- β-NaFeO2-type magnesium silicon nitride: HSE06 clamped-ion dielectric permittivity ε(∞) 4.01, refractive index 2.00, birefringence 0.029, R (below E_g) 0.111, clamped-ion polarisability 5.07 Å³ per formula unit